Calculated properties

BaZrTe3 [#62] / r²SCAN+rVV10 / cell volume V: 670.4 Å³ / number of atoms in the cell: 20
Sn3SiGe4 [#215] / r2SCAN meta-GGA / cell volume V (8 atoms): 213.6 Å³ / volume per atom: 26.70 Å³